Calculated properties

hybrid DFT (HSE06) run on Ta2Se3S6 in #2 finished: computed energy gap = 1.2 eV
hybrid DFT (HSE06) run on thallium cadmium manganese chloride Tl2CdMnCl6 in #148 finished: computed energy gap = 3.8 eV
hybrid DFT (HSE06) run on radium copper chloride Ra2CuCl6 in #14 finished: computed energy gap = 2.9 eV
hybrid DFT (HSE06) run on Ti4O5 in I4/m, +2% biaxial strain in the (100) plane, other dimensions held finished: computed energy gap = 0.0 eV
DFT (r2SCAN) run on YSc2NiCu2Al3 in #38 finished: computed energy gap = 0.0 eV
HSEsol run on Nb-Ni-Pt compound NbNiPt in #15 finished: computed energy gap = 0.0 eV
HSE06+D3(BJ) run on h-ditungsten trinitride finished: computed energy gap = 0.0 eV
N12-SX run on Mg2STe in #122 finished: computed energy gap = 3.6 eV
DFT (r2SCAN) run on Sc2SeS in #194 finished: computed energy gap = 0.0 eV
DFT (LDA) run on thortveitite-type scandium disilicate finished: computed energy gap = 4.2 eV
hybrid DFT (HSE06) run on CaCu2O2 in Pnma finished: computed energy gap = 2.9 eV
hybrid DFT (HSE06) run on BaCaAsI in #160 finished: computed energy gap = 2.0 eV